Computed values

| Formula | Symmetry | Method | Result |
|---|---|---|---|
| CaCuSeF | No. 129 | r2SCAN | unit cell volume 130.6 Å³; number of formula units Z 2; volume per atom 16.32 Å³ |
| Cr4N | I41md | r2SCAN | cell volume (Z = 4) 242.2 Å³; volume per atom 12.11 Å³ |